DFT results

Formula  Symmetry  Theory  Remark  Result
Cr3SnGe2  P6/mmm  HSE12s  -  unit-cell volume 93.44 Å³; number of formula units Z 1; volume per atom 15.57 Å³
Sc2B3C9  Pm  PBE  -  unit-cell volume (Z = 1) 128.5 Å³
Co2ZnSi  Fm-3m  PBEsol  -  unit-cell volume (16 atoms) 171.3 Å³
CaGeTe2  Fd-3m  HSE06  -  unit-cell volume 1906 Å³; number of formula units Z 16
copper(II) bromide (CuBr2)  Pa-3  LDA  doubtful  unit-cell volume (Z = 4) 240.4 Å³; volume per atom 20.03 Å³
L12 Ag3Au  Pm-3m  PBEsol  -  unit-cell volume 66.72 Å³; number of formula units Z 1
Sr2Au3Ga2  Cmcm  r²SCAN  -  unit-cell volume (28 atoms) 651.6 Å³
Mg2YCP  P4mm  PBEsol  -  unit-cell volume (Z = 1) 88.79 Å³
FeHfNS2  P-3m1  r2SCAN+rVV10  -  unit-cell volume 172.8 Å³; number of formula units Z 2; volume per atom 17.28 Å³
La3PbN  Pm-3m  PBEsol  -  unit-cell volume (Z = 1) 129.8 Å³
RbCl2F  P4/mmm  HSE06  -  unit-cell volume 111.5 Å³; number of formula units Z 1
ScAl3O6  Pm  PBE  -  unit-cell volume (10 atoms) 107.4 Å³; volume per atom 10.74 Å³